Calculated properties

Compound & Symmetry & Functional & Formation energy [eV per atom] \\
\hline
hexagonal MoZr3N4 & P-6m2 & PET-OMAD-S (machine-learned potential) & -1.52 \\
orthorhombic ordered Mg0.75Zn0.25O & Cmmm & HSE06 & -2.46 \\